Simulation summary

CdMgSi2P4 (space group I-4) by PET-MAD-S 1.6 (machine-learned potential) -> conventional cell volume 337.6 Å³, number of atoms in the cell 16
AlSrRbF6 (space group F-43m) by r2SCAN -> conventional cell volume (Z = 4) 502.6 Å³, volume per atom 13.96 Å³
HgAcO6I (space group P312) by rVV10 -> conventional cell volume (Z = 1) 146.1 Å³
B2 RuV by r2SCAN -> conventional cell volume (Z = 1) 26.73 Å³
Sn2Rh7La3 (space group R-3m) by r2SCAN -> conventional cell volume (hexagonal axes) 698.0 Å³, number of formula units Z 3
AlB5N4P2 (space group Amm2) by GFN1-xTB (tight binding) -> conventional cell volume (Z = 2) 281.8 Å³, volume per atom 11.74 Å³
CoK3S3 (space group C2/m) by PBE -> conventional cell volume (Z = 4) 796.6 Å³
CS2 (space group R-3c) by LDA -> conventional cell volume (hexagonal axes) 1600 Å³, number of atoms in the cell 72
Mg4LaCaAs4 (space group C2/m) by PBEsol -> conventional cell volume (Z = 2) 465.9 Å³
Al8Ir2Cr (space group Immm) by r2SCAN -> conventional cell volume 324.3 Å³, number of formula units Z 2
In4TeSe2S (space group P3m1) by PET-OMat-S+D3(BJ) (machine-learned potential) -> conventional cell volume (8 atoms) 240.9 Å³
TlNaTe2 (space group I-42d) by r2SCAN -> conventional cell volume (16 atoms) 641.0 Å³
CdNa2Ge2Se6 (space group Cc) by HSEsol -> conventional cell volume (44 atoms) 1196 Å³
Au2BaGe2 (space group I4/mmm) by r2SCAN -> conventional cell volume (Z = 2) 233.0 Å³, volume per atom 23.30 Å³
MnCdSe2 (space group R3m) by PBE -> conventional cell volume (hexagonal axes) 330.8 Å³, number of atoms in the cell 12, volume per atom 27.57 Å³
SnTiCu2 (space group P63/mmc) by r2SCAN -> conventional cell volume 124.6 Å³, number of formula units Z 2
YLiGa (space group C2/m) by HSE12s+SOC -> conventional cell volume (12 atoms) 251.9 Å³, volume per atom 20.99 Å³
Cd2SSe (space group Cm) by LDA -> conventional cell volume (16 atoms) 415.1 Å³
Cu3Na3P2Se7S (space group P1) by r2SCAN -> conventional cell volume 370.6 Å³, number of atoms in the cell 16
CaBaSi (space group Pnma) by r2SCAN -> conventional cell volume (Z = 4) 396.8 Å³, volume per atom 33.07 Å³
U3Ba4NaO12 (space group Im-3m) by r2SCAN+U -> conventional cell volume 676.0 Å³, number of formula units Z 2
Sn4Pd (space group Ccce) by PET-OMat-S (machine-learned potential) -> conventional cell volume 498.2 Å³, number of formula units Z 4
NiPdFe (space group C2/m) by EAM (force field) (remark: doubtful: it relaxed to a cell whose proportions differ from the given one's by over 8%) -> conventional cell volume 151.3 Å³, number of atoms in the cell 12
AlScCO (space group R-3m) by MACE-MPA-0 (machine-learned potential) -> conventional cell volume (hexagonal axes, 24 atoms) 280.6 Å³
NbP (space group P63/mmc) by PBEsol -> conventional cell volume (8 atoms) 126.5 Å³
Bi2Mg2NaK (space group P4mm) by LAK -> conventional cell volume 195.2 Å³, number of formula units Z 1
HfMoB2 (space group Amm2) by HSE06 -> conventional cell volume 90.65 Å³, number of atoms in the cell 8
Zn7S5Se2 (space group I-4m2) by Stillinger-Weber (force field) -> conventional cell volume 580.7 Å³, number of atoms in the cell 28
MnFeBeSi (space group I-4m2) by r2SCAN -> conventional cell volume (Z = 2) 81.36 Å³
LuTlTe2 (space group R-3m) by r2SCAN+rVV10 -> conventional cell volume (hexagonal axes, Z = 3) 395.5 Å³
Ta3YO9 (space group P1) by r2SCAN -> conventional cell volume (26 atoms) 353.1 Å³
SnCuAg (space group I4mm) by PET-OMAD-S (machine-learned potential) -> conventional cell volume (6 atoms) 103.9 Å³